Simulation summary

Calculations on Sn on In's site in Sr2InTaO6 [C2/m] (in the growth that favours it most) with r2SCAN with HSE06 band edges yield a charge-state +1 formation energy (E_F at the VB maximum) of -3.51 eV.
With r2SCAN with HSE06 band edges, we obtain for the O vacancy (V_O) in cubic double perovskite strontium aluminum niobate (in the growth limit that most favours this defect) a charge-state +2 formation energy (E_F at the VB maximum) of -5.23 eV, a charge-state 0 formation energy (E_F at the VB maximum) of 1.92 eV and a charge-state -1 formation energy (E_F at the VB maximum) of 6.09 eV.